## BaAuSi2P3 (P21/m)
MACE-MPA-0 (machine-learned potential) results
formation energy per atom: -0.43 eV per atom